Computed values

Compound  Space group  Functional  Result
Mn13Fe2  C2/m  r²SCAN  unit-cell volume (30 atoms) 410.1 Å³; volume per atom 13.67 Å³
Tl2CaS2  P-3m1  r2SCAN+rVV10  unit cell volume 136.8 Å³; number of atoms in the cell 5
KLaSi2O6  Fm-3m  r²SCAN  conventional cell volume 392.2 Å³; number of atoms in the cell 40; volume per atom 9.805 Å³
hexagonal perovskite Ba5Ta4O15  -  r²SCAN  unit-cell volume (Z = 1) 345.1 Å³
La3PdSn3Ge2  P-62m  GGA-PBEsol  unit cell volume 221.3 Å³; number of atoms in the cell 9; volume per atom 24.59 Å³
SrCaTi2O6  P4/mmm  r²SCAN  conventional cell volume 116.8 Å³; number of formula units Z 1
Co4PdPt3  I4/mmm  EAM (force field)  cell volume (16 atoms) 206.5 Å³; volume per atom 12.91 Å³
antiperovskite Sc3InN  -  GGA-PBEsol  conventional cell volume (5 atoms) 86.10 Å³